Cu2MgSiTe3S [Cm] / r2SCAN and r2SCAN+rVV10 (remark: signs depend on the cell's orientation) / Pockels coefficient r42 -4.15 pm/V / Pockels coefficient r23 -3.67 pm/V / Pockels coefficient r51 2.08 pm/V / Pockels coefficient r13 1.91 pm/V / Pockels coefficient r33 -1.65 pm/V / Pockels coefficient r53 1.22 pm/V